Simulation summary

At the r2SCAN+U shifted to the HSE06 gap level, orthorhombic Mn2(HPO3)F2 (space group Pnma, no. 62) shows an index of refraction along a at a wavelength of 589 nm of 1.63, a n (E ∥ b, λ = 589 nm) of 1.64 and a RI at 589 nm (along c) of 1.62.

At the r2SCAN+U shifted to the HSE06 gap level, trigonal Ba2FeNbO6 (space group P-3m1, no. 164) shows a refractive index at 589 nm (E ⊥ c) of 2.25 and a RI at 589 nm (along c) of 2.28.